First-principles data

Compound, Space group, Theory, Result
Ruddlesden–Popper Li2SrTa2O7, I4/mmm, r²SCAN, unit-cell volume (24 atoms) 283.2 Å³
CoMnF6, R-3, CHGNet 0.3.0 (machine-learned potential), "unit-cell volume (hexagonal axes, Z = 3) 301.9 Å³"
hexagonal Sc3In, -, OFR2, unit-cell volume (8 atoms) 182.1 Å³
Na4Ce3PmS8, R-3m, r²SCAN, "unit-cell volume (hexagonal axes, 48 atoms) 1186 Å³"
Sr4Rh3P, Pmm2, PET-OMat-S (machine-learned potential), unit-cell volume 218.9 Å³; number of atoms in the cell 8
zincblende ScN, F-43m, PBE, unit-cell volume (Z = 4) 117.2 Å³
InAlNbTe5, P2_1, r²SCAN+rVV10, unit-cell volume 2120 Å³; number of atoms in the cell 64
HgZr2Mo, P4/mmm, r²SCAN, unit-cell volume 80.63 Å³; number of atoms in the cell 4
In2Ga4Sn3, C2/m, r²SCAN, unit-cell volume (18 atoms) 426.8 Å³
cubic RbCdF3, -, r²SCAN, unit-cell volume (5 atoms) 86.05 Å³
Lu3Hf4Nb3O20, C2/c, r²SCANh, unit-cell volume (Z = 4) 1378 Å³
InNbS2, P-6m2, r²SCAN, unit-cell volume 83.44 Å³; number of atoms in the cell 4; volume per atom 20.86 Å³
W4S4TeSe3, Cm, rev-vdW-DF2, unit-cell volume 476.0 Å³; number of formula units Z 2
InAl4As3Sb2, R3m, PET-OMat-S (machine-learned potential), unit-cell volume (hexagonal axes) 820.5 Å³; number of formula units Z 3
Pb2TeSe, R-3m, r²SCAN+rVV10, "unit-cell volume (hexagonal axes, 12 atoms) 377.4 Å³"
Ni2IrCu2Zn2, C2/m, r²SCAN, unit-cell volume 169.0 Å³; number of atoms in the cell 14; volume per atom 12.07 Å³